First-principles data

## alpha-GeTe (R3m)
PET-OMat-S (machine-learned potential) results
cell volume V (hexagonal axes, Z = 3): 170.0 Å³

## CoIr2W (Cmcm, no. 63)
DFT-PBEsol results
volume of the conventional unit cell: 214.0 Å³
number of formula units Z: 4
volume per atom: 13.38 Å³